DFT results

Within r2SCAN, WFe14Al (space group P4/mmm) is found to have a theoretical density of 8.57 g cm⁻³.
Hf17.6Ti9.3Al7.6O65.4 glass was studied in r²SCAN+rVV10 (remark: a learned potential made the glass), where its density (d) equals 6.829 g cm⁻³, its Young's modulus equals 140.176 GPa, its average number of nearest neighbors per cation equals 5.801, its average distance between bonded atoms equals 2.011 angstrom and its ΔE_f equals -3.495 eV per atom.